| Formula | Symmetry | Method | Real part ε_1 of the complex permittivity for 633 nm light | Imaginary part of the dielectric function at 633 nm |
|---|---|---|---|---|
| cubic Al1 Ir1 Mg1 Pt1 | F4̄3m, no. 216 | r²SCAN | -5.4 | 18 |